| Formula | Space group | Method | Result |
|---|---|---|---|
| Cd12Zn3InNTe15 | R3m | HSEsol | unit cell volume (hexagonal axes) 2995 Å³; number of atoms in the cell 96 |
| GeSiC2 | R3m | PET-OMat-S (machine-learned potential) | cell volume (hexagonal axes) 141.5 Å³; number of formula units Z 3 |
| Mn2Co4RhGa8 | P4/mmm | DFT (r2SCAN) | unit cell volume (Z = 1) 202.3 Å³ |
| Sn2SSe | Pmc21 | rVV10 | volume of the conventional unit cell 220.1 Å³; number of formula units Z 2; volume per atom 27.51 Å³ |
| Ruddlesden-Popper Sr3Mo2O7 | - | DFT (r2SCAN) | cell volume (Z = 2) 325.4 Å³ |
| AgSbTe | C2/m | r²SCANh | volume of the conventional unit cell (12 atoms) 357.5 Å³ |
| double perovskite BYNO | - | DFT-PBEsol | conventional cell volume 594.6 Å³; number of formula units Z 4 |
| GaN (gallium(III) nitride) | - | DFT (r2SCAN) | unit cell volume 45.48 Å³; number of atoms in the cell 4 |
| O3-LiMoO2 | - | DFT-PBEsol | cell volume V (hexagonal axes) 105.8 Å³; number of formula units Z 3 |
| Ta8Ni | I4/mmm | DFT-PBEsol | cell volume (Z = 2) 304.0 Å³ |
| HgCd2SSe2 | P3m1 | MS-B86bl | unit-cell volume 170.8 Å³; number of formula units Z 1 |
| Zr4AuCu | Cmmm | optPBE-vdW | unit cell volume 247.6 Å³; number of formula units Z 2 |
| Cs3AlICl5 | F-43m | DFT-PBE | volume of the unit cell 3202 Å³; number of atoms in the cell 80 |
| Cu2InFeSe4 | I-42m | PET-OMat-S (machine-learned potential) | unit-cell volume 373.4 Å³; number of formula units Z 2 |
| TiMo4Ga2 | R-3m | DFT (r2SCAN) | cell volume V (hexagonal axes, Z = 6) 640.9 Å³ |
| fluorite-type CoSi2 | Fm-3m | PET-OMAD-S (machine-learned potential) | unit cell volume 150.0 Å³; number of formula units Z 4; volume per atom 12.50 Å³ |
| NaPbCl3 | Pm | SevenNet-0 (machine-learned potential) | unit cell volume (Z = 1) 175.1 Å³ |
| Hg6Sb3As | R-3m | DFT-PBEsol | unit-cell volume (hexagonal axes) 882.0 Å³; number of atoms in the cell 30; volume per atom 29.40 Å³ |
| CsCaDyBr6 | P-31c | r²SCAN+rVV10 | unit cell volume (Z = 2) 724.0 Å³ |
| BaAgIn2 | R3m | DFT-PBEsol | unit cell volume (hexagonal axes, 12 atoms) 358.8 Å³; volume per atom 29.90 Å³ |
| Mn22AgB6 | Fm-3m | DFT (r2SCAN) | unit cell volume 1318 Å³; number of formula units Z 4 |
| Ba2AgAuAs2 | P-6m2 | DFT (r2SCAN) | conventional cell volume 166.1 Å³; number of atoms in the cell 6 |
| BaNi2PAs | P4mm | MACE-MPA-0 (machine-learned potential) | cell volume 96.69 Å³; number of formula units Z 1; volume per atom 19.34 Å³ |
| SnGe | P6_3mc | GFN1-xTB (tight binding) | unit cell volume 226.1 Å³; number of formula units Z 4 |